{"compound": "tetragonal ordered PbZr0.5Ti0.5O3", "space_group": "P4/mmm", "method": "SevenNet-0 (machine-learned potential)", "unit cell volume [Å³]": 138.0, "number of atoms in the cell": 10, "volume per atom [Å³]": 13.80}
{"compound": "trigonal Hg1 S2 Se2 Zn3", "space_group": "P3m1", "method": "PET-OMAD-S (machine-learned potential)", "unit cell volume [Å³]": 177.4, "number of formula units Z": 1}
{"compound": "rhombohedral Bi1 Cs1 S1 Se1", "space_group": "R3m", "method": "r2SCAN+SOC", "unit cell volume (hexagonal axes) [Å³]": 391.6, "number of atoms in the cell": 12}
{"compound": "hexagonal ordered Si0.5Ge0.5", "space_group": "P63mc", "method": "r2SCAN", "unit cell volume (12 atoms) [Å³]": 255.5, "volume per atom [Å³]": 21.29}
{"compound": "monoclinic Cs2 Pb1 Sn3 Sr1", "space_group": "P21/m", "method": "r2SCAN", "unit cell volume (Z = 2) [Å³]": 607.6}
{"compound": "rhombohedral K1 Nb1 O3", "space_group": "R-3", "method": "r2SCAN", "unit cell volume (hexagonal axes) [Å³]": 456.4, "number of atoms in the cell": 30}
{"compound": "monoclinic Ga1 S3 Tl3", "space_group": "C2/c", "method": "optB86b-vdW", "unit cell volume [Å³]": 1475, "number of formula units Z": 8}
{"compound": "Ba2Bi2O5", "space_group": "Ima2", "method": "PBEsol", "unit cell volume [Å³]": 695.0, "number of atoms in the cell": 36, "volume per atom [Å³]": 19.31}
{"compound": "RbLi2YCl6", "space_group": "R-3", "method": "r2SCAN", "unit cell volume (hexagonal axes, 30 atoms) [Å³]": 872.5}
{"compound": "trigonal Cu2 Gd1 Li1 P2", "space_group": "P-3m1", "method": "r2SCAN", "unit cell volume [Å³]": 90.78, "number of atoms in the cell": 6}
{"compound": "K2PtCl6-type Rb2ZrCl6", "method": "r2SCAN+rVV10", "unit cell volume [Å³]": 1018, "number of atoms in the cell": 36, "volume per atom [Å³]": 28.28}
{"compound": "rhombohedral Mg4 S1 Se2 Te1", "space_group": "R3m", "method": "LDA", "unit cell volume (hexagonal axes) [Å³]": 634.0, "number of formula units Z": 3}
{"compound": "cubic Hf1 Ir1 Mo1 Zr1", "space_group": "F-43m", "method": "MACE-MPA-0 (machine-learned potential)", "unit cell volume [Å³]": 284.3, "number of formula units Z": 4}
{"compound": "rhombohedral Ge1 Pt2 Sn1 Ti2", "space_group": "R3m", "method": "PBEsol", "unit cell volume (hexagonal axes) [Å³]": 330.8, "number of formula units Z": 3}
{"compound": "hexagonal C2 Sc1 V1", "space_group": "P-6m2", "method": "r2SCAN", "unit cell volume (Z = 1) [Å³]": 42.60}
{"compound": "orthorhombic B3 N2 P1", "space_group": "C222", "method": "LDA", "unit cell volume (24 atoms) [Å³]": 181.4, "volume per atom [Å³]": 7.560}
{"compound": "TiRu2GeO8", "space_group": "Immm", "method": "PBEsol", "remark": "doubtful", "unit cell volume [Å³]": 249.0, "number of formula units Z": 2}
{"compound": "alpha-PbO2-type GeO2", "space_group": "Pbcn", "method": "PBEsol", "unit cell volume (Z = 4) [Å³]": 110.8, "volume per atom [Å³]": 9.236}
{"compound": "tetragonal Ba1 Li2 S2", "space_group": "I4/mmm", "method": "r2SCAN", "unit cell volume [Å³]": 203.3, "number of atoms in the cell": 10}
{"compound": "tetragonal B1 N2 Sb1", "space_group": "P-4m2", "method": "optB88-vdW", "remark": "doubtful: it relaxed to a cell whose proportions differ from the given one's by over 8%", "unit cell volume [Å³]": 43.85, "number of formula units Z": 1, "volume per atom [Å³]": 10.96}
{"compound": "monoclinic Co1 Ge2 Ni2", "space_group": "P21/m", "method": "r2SCAN", "unit cell volume (60 atoms) [Å³]": 750.6}
{"compound": "Mg2SnAs2Se", "space_group": "I-4m2", "method": "r2SCAN", "unit cell volume (Z = 2) [Å³]": 325.4}
{"compound": "Zn4Se3SF4", "space_group": "P1", "method": "PBEsol", "unit cell volume (Z = 1) [Å³]": 247.2}
{"compound": "Ba2ZrTiO6", "space_group": "I4/mmm", "method": "PBEsol", "unit cell volume [Å³]": 270.2, "number of formula units Z": 2, "volume per atom [Å³]": 13.51}
{"compound": "tetragonal Bi2 Cd1 Ge1", "space_group": "P-4m2", "method": "LDA", "unit cell volume [Å³]": 106.0, "number of atoms in the cell": 4}
{"compound": "orthorhombic As2 In3 P1", "space_group": "Imm2", "method": "LDA", "unit cell volume (Z = 2) [Å³]": 318.9}
{"compound": "tetragonal Au1 Ga2 La1 Ru1", "space_group": "P4/nmm", "method": "PBEsol", "unit cell volume (Z = 2) [Å³]": 195.3, "volume per atom [Å³]": 19.53}
{"compound": "SrBr2", "space_group": "P63/mmc", "method": "HSE06", "unit cell volume [Å³]": 183.1, "number of atoms in the cell": 6, "volume per atom [Å³]": 30.52}
{"compound": "Al4P3As", "space_group": "Amm2", "method": "PBEsol", "unit cell volume [Å³]": 336.9, "number of formula units Z": 2}
{"compound": "K2NiF4-type Ca2GeO4", "space_group": "I4/mmm", "method": "rigid-ion Morse (force field)", "unit cell volume (14 atoms) [Å³]": 164.3}
{"compound": "trigonal K1 Pt2 Si1", "space_group": "P-3m1", "method": "r2SCAN", "unit cell volume (Z = 1) [Å³]": 96.52}
{"compound": "cubic Ag2 Sc1 Zn1", "space_group": "F-43m", "method": "r2SCAN", "unit cell volume [Å³]": 278.7, "number of atoms in the cell": 16, "volume per atom [Å³]": 17.42}